Within DFT (PBE), tetragonal CdMnTe₂ (I4̄2d) is found to have a cell volume (16 atoms) of 536.8 Å³.
hexagonal platinum monosulfide (P6₃mc) was studied in r2SCAN meta-GGA, where its unit-cell volume equals 75.37 Å³, its number of atoms in the cell equals 4 and its volume per atom equals 18.84 Å³.